Computed values

Within PBEsol+DMFT, monoclinic TiSnS₂Se₂ (space group Pm) (at 6 GPa) is found to have a γ of 2.862 mJ/(mol K²). La2Er2Mg2InAl (space group P-4m2) was studied in r2SCAN, quasi-harmonic to first order, at constant pressure, with the electrons' part, if any, where its constant-pressure heat capacity C_p at room temperature computed with the r2SCAN functional equals 198.4 J/(mol K).